Compound	Space group	Theory	Result
VOF2	P21/c	r2SCAN+U	unit-cell volume 197.4 Å³; number of formula units Z 4; volume per atom 12.34 Å³
orthorhombic Ga₄PNSb₂	Pmm2, #25	HISS+SOC	unit cell volume 169.1 Å³; number of atoms in the cell 8
triclinic Sn₁₅CH₆₄	P1, #1	rev-vdW-DF2	unit cell volume 1265 Å³; number of formula units Z 1
tetragonal Ga₂PdIrLa	P4/nmm, #129	r2SCAN+SOC	unit-cell volume (10 atoms) 192.6 Å³; volume per atom 19.26 Å³
MnWO4	P2/c	r2SCAN+U	unit cell volume (12 atoms) 139.2 Å³; volume per atom 11.60 Å³
monoclinic LiMn₂Fe₂P₄O₁₆	Pm, #6	r2SCAN+U	conventional cell volume (Z = 1) 284.8 Å³
monoclinic AuLiO₂	C2/m, #12	r²SCAN	unit cell volume 90.08 Å³; number of formula units Z 2; volume per atom 11.26 Å³
tetragonal SnGaHf	P4/nmm, #129	r²SCAN	unit-cell volume 126.6 Å³; number of atoms in the cell 6
trigonal PdK₂C₂	P3̄m1, #164	PBEsol	unit cell volume (Z = 1) 116.1 Å³
tetragonal NiLuP₂	P4/nmm, #129	HISS	conventional cell volume 123.3 Å³; number of atoms in the cell 8
orthorhombic CuYSrS₃	Cmcm, #63	PBEsol	unit cell volume 502.7 Å³; number of atoms in the cell 24
tetragonal Na3SbS4	P-421c	revPBE+D3	volume of the unit cell (16 atoms) 343.5 Å³
rhombohedral silicon monotelluride (SiTe)	R3m, #160	r²SCAN	cell volume (hexagonal axes) 152.0 Å³; number of atoms in the cell 6
orthorhombic strontium zinc oxysulfide (SrZnOS)	Cmcm, #63	HSE06	unit cell volume (16 atoms) 283.0 Å³; volume per atom 17.69 Å³
La2YAlO6	R-3	PBEsol	conventional cell volume (hexagonal axes, Z = 3) 385.9 Å³
tetragonal Zr₃Ag	I4/mmm, #139	PET-MAD-S 1.6 (machine-learned potential)	cell volume (8 atoms) 169.8 Å³
monoclinic selenium	P2₁/c, #14	rev-vdW-DF2	cell volume (32 atoms) 941.8 Å³; volume per atom 29.43 Å³
orthorhombic nickel manganite (NiMn₂O₄)	Fdd2, #43	r²SCAN	unit cell volume (56 atoms) 590.2 Å³
orthorhombic HfCuCsTe₂Se	Cmcm, #63	r²SCAN	volume of the unit cell 726.0 Å³; number of atoms in the cell 24
monoclinic WTa₂O₇	P2₁/c, #14	r2SCAN+rVV10	volume of the unit cell (Z = 4) 461.6 Å³
trigonal Cd₆Cs₃Rb₃AsP₅	P31m, #157	PBEsol	unit cell volume 554.5 Å³; number of atoms in the cell 18; volume per atom 30.80 Å³
monoclinic KCN₅O₂	Cc, #9	PBEsol	cell volume (36 atoms) 504.0 Å³
orthorhombic Zn₃Ir₆Mo₂Cr	Cmmm, #65	r²SCAN	unit-cell volume (24 atoms) 334.3 Å³; volume per atom 13.93 Å³
cubic ScSrBaSbO₆	F4̄3m, #216	LDA	volume of the unit cell (Z = 4) 523.6 Å³; volume per atom 13.09 Å³
tetragonal SnCu₂ZnO₄	P4mm, #99	vdW-DF-C09	volume of the conventional unit cell 100.8 Å³; number of formula units Z 1; volume per atom 12.60 Å³
rhombohedral IGZO (InGaZnO₄)	R3m, #160	PBE	volume of the conventional unit cell (hexagonal axes, Z = 3) 255.8 Å³
orthorhombic Ti₂PbBaO₆	Pmm2, #25	PBEsol	unit cell volume 124.9 Å³; number of atoms in the cell 10; volume per atom 12.49 Å³
cubic ZnCo₂V	Fm3̄m, #225	PET-OMat-S (machine-learned potential)	volume of the unit cell 186.9 Å³; number of formula units Z 4
monoclinic SrGeN₂	P2₁/c, #14	r2SCAN+rVV10	cell volume (16 atoms) 240.5 Å³
trigonal ordered Hg₀.₅Cd₀.₅Se	P3m1, #156	Stillinger-Weber (force field)	cell volume (8 atoms) 223.3 Å³
trigonal RhMnAsO₆	P3̄1c, #163	r2SCAN+U	volume of the conventional unit cell (18 atoms) 184.5 Å³
triclinic Hf₆BaN₉	P1̄, #2	r²SCAN	conventional cell volume (Z = 2) 473.0 Å³